Calculated properties

compound & symmetry & method & remark & result \\
\hline
TiAlS3 & I41/amd & r2SCAN+rVV10 & the magnetic order is undecided & maximum local moment m_max 0.70 μB; saturation magnetization 0.00 T; abs(P(EF)) 0.00 %; FM stabilisation energy against the most favourable competing order -4 meV per magnetic atom \\
ZrHf2As & Cmcm & r²SCAN & - & minimum Hf–As interatomic distance 2.73 Å; minimum Zr–As interatomic distance 2.87 Å \\